First-principles data

Task: estimate the DFT-PBEsol result for intermetallic CsAu3 in No. 194.
Answer: crystallographic density D_x 10.25 g/cm^3 and DOS(E_F) 0.34 per eV per atom

Q: What does phonons alone in r2SCAN, at 300 K give for LuCo2B2 in I4/mmm?
A: The r2SCAN electron mean free path at 300 K is 10.5 nm.